DFT (r2SCAN) run on Y4IrAl3 (space group Pmm2) finished: density of states at the Fermi level with spin-orbit coupling = 0.74 per eV per atom, cohesive energy per atom with spin-orbit coupling (SOC) = 4.77 eV/atom
DFT (r2SCAN) run on IrLaRh (space group Imma) finished: density of states at the Fermi level with spin-orbit coupling = 0.49 per eV per atom, cohesive energy per atom with spin-orbit coupling (SOC) = 5.93 eV/atom
DFT (r2SCAN) run on Sc6Ir5Ga (space group Immm) finished: density of states at the Fermi level with spin-orbit coupling = 0.17 per eV per atom
DFT (r2SCAN) run on Hf3Ni2Pt2As4 (space group Pm) finished: density of states at the Fermi level with spin-orbit coupling = 0.24 per eV per atom
r²SCAN+rVV10 run on As2HfSr (space group R3m) finished: density of states at the Fermi level with spin-orbit coupling = 0.13 per eV per atom
DFT (r2SCAN) run on Mn6Ta5Ti (space group Cmmm) finished: density of states at the Fermi level with spin-orbit coupling = 0.33 per eV per atom, cohesive energy per atom with spin-orbit coupling (SOC) = 5.28 eV/atom
DFT (r2SCAN) run on Hf8In (space group I4/mmm) finished: density of states at the Fermi level with spin-orbit coupling = 0.85 per eV per atom
DFT (r2SCAN) run on ordered SrMg0.5Zn0.5Au (space group Ibam) finished: density of states at the Fermi level with spin-orbit coupling = 0.63 per eV per atom
DFT (r2SCAN) run on AuCa4N2Sn (space group Amm2) finished: density of states at the Fermi level with spin-orbit coupling = 0.21 per eV per atom
DFT (r2SCAN) run on Ni2SnTi (space group Cmcm) finished: density of states at the Fermi level with spin-orbit coupling = 0.52 per eV per atom
DFT (r2SCAN) run on Cr6V2W (space group R-3) finished: density of states at the Fermi level with spin-orbit coupling = 0.75 per eV per atom, cohesive energy per atom with spin-orbit coupling (SOC) = 4.11 eV/atom
DFT (r2SCAN) run on Ba2GePt6Sb (space group R-3m) finished: density of states at the Fermi level with spin-orbit coupling = 0.40 per eV per atom
r²SCAN+rVV10 run on Bi8Te9 (space group R-3m) finished: density of states at the Fermi level with spin-orbit coupling = 0.07 per eV per atom
DFT (r2SCAN) run on Pd2PtIn (space group Pmmn) finished: density of states at the Fermi level with spin-orbit coupling = 0.43 per eV per atom
DFT (r2SCAN) run on Cu2HfPd5 (space group I4/mmm) finished: density of states at the Fermi level with spin-orbit coupling = 0.16 per eV per atom
DFT (r2SCAN) run on AgAuBaSn2 (space group I-4m2) finished: density of states at the Fermi level with spin-orbit coupling = 0.35 per eV per atom
DFT (r2SCAN) run on MgPd4Pt2 (space group C2/m) finished: density of states at the Fermi level with spin-orbit coupling = 1.03 per eV per atom
DFT (r2SCAN) run on CoCuIn2Ir2Ti2 (space group P-4m2) finished: density of states at the Fermi level with spin-orbit coupling = 0.56 per eV per atom
r²SCAN+rVV10 run on CoMnTe (space group Cmcm) finished: density of states at the Fermi level with spin-orbit coupling = 0.61 per eV per atom
DFT (r2SCAN) run on SbSi2Ti8 (space group C2/m) finished: density of states at the Fermi level with spin-orbit coupling = 0.62 per eV per atom
DFT (r2SCAN) run on C14 Ni3SiTa2 finished: density of states at the Fermi level with spin-orbit coupling = 0.60 per eV per atom, cohesive energy per atom with spin-orbit coupling (SOC) = 6.07 eV/atom
DFT (r2SCAN) run on Au4BaIn2 (space group I4/mmm) finished: density of states at the Fermi level with spin-orbit coupling = 0.32 per eV per atom
DFT (r2SCAN) run on Bi2IrMg8 (space group C2/m) finished: density of states at the Fermi level with spin-orbit coupling = 0.32 per eV per atom
DFT (r2SCAN) run on V2Fe3Pt4 (space group C2/m) finished: density of states at the Fermi level with spin-orbit coupling = 0.53 per eV per atom, cohesive energy per atom with spin-orbit coupling (SOC) = 5.29 eV/atom
DFT (r2SCAN) run on ScCrIr4Ga2 (space group P4/mmm) finished: density of states at the Fermi level with spin-orbit coupling = 0.35 per eV per atom
DFT (r2SCAN) run on Eu2Au3In4 (space group P-62m) finished: density of states at the Fermi level with spin-orbit coupling = 0.74 per eV per atom
DFT (r2SCAN) run on Ba2ScPd4Sb3 (space group P-4m2) finished: density of states at the Fermi level with spin-orbit coupling = 0.49 per eV per atom
r²SCAN+rVV10 run on Ag2Se2Te (space group C2/m) finished: density of states at the Fermi level with spin-orbit coupling = 0.20 per eV per atom
DFT (r2SCAN) run on Fe2Rh3Ir3 (space group Pmmm) finished: density of states at the Fermi level with spin-orbit coupling = 0.86 per eV per atom, cohesive energy per atom with spin-orbit coupling (SOC) = 5.62 eV/atom
DFT (r2SCAN) run on Ba2Ag2Au (space group C2/m) finished: density of states at the Fermi level with spin-orbit coupling = 0.59 per eV per atom
DFT (r2SCAN) run on ordered Ta0.6Nb0.4 (space group I4/mmm) finished: density of states at the Fermi level with spin-orbit coupling = 1.37 per eV per atom, cohesive energy per atom with spin-orbit coupling (SOC) = 7.05 eV/atom
DFT (r2SCAN) run on HfSc2Zr6 (space group C2/m) finished: density of states at the Fermi level with spin-orbit coupling = 1.07 per eV per atom, cohesive energy per atom with spin-orbit coupling (SOC) = 5.25 eV/atom